{"compound": "orthorhombic VO2 (vanadium(IV) oxide)", "space_group": "Pbca", "method": "r²SCAN+U", "largest atomic moment [μB]": 0.81, "magnetisation [T]": 0.38, "lead of parallel spins over the best other order [meV per magnetic atom]": 15.6}
{"compound": "cubic IrPtCuAl", "space_group": "F-43m", "method": "r2SCAN", "bulk modulus [GPa]": 236}